DFT results

| formula | symmetry | case | theory | result |
|---|---|---|---|---|
| BaCoOS | Cmcm | sulfur 2p core state, reference: 2H-TaS2, in space group 194 | r²SCAN | binding energy from the valence band top 161.12 eV; binding energy shift 0.31 eV; initial state part of the shift -0.31 eV; screening part of the shift 0.61 eV |
| MgSiAsP | Cc | As 3d5/2 core level | HSE06 | binding energy from the valence band top 39.52 eV |
| tetragonal AgInSe2 | - | selenium 3d5/2 core state | HSE06 | binding energy from the valence band top 52.83 eV |
| rutile TiO2 | P42/mnm | oxygen 1s core state | HSE06 | binding energy from the valence band top 526.69 eV |
| BaNb2O6 | Pbam | oxygen 1s core state | HSE06 | binding energy from the valence band top 526.53 eV |
| MgCuP | P4/nmm | phosphorus 2p3/2 core state | HSE06 | binding energy from the valence band top 128.78 eV |
| chalcopyrite InAlAs2 | - | arsenic 3d5/2 core state | HSE06 | binding energy from the valence band top 39.62 eV |
| higher manganese silicide Mn4Si7 | - | silicon 2p core state, reference: silicon, in space group 227 | r²SCAN | binding energy from the valence band top 99.07 eV; binding energy shift 0.28 eV; initial state part of the shift 0.40 eV; screening part of the shift -0.12 eV |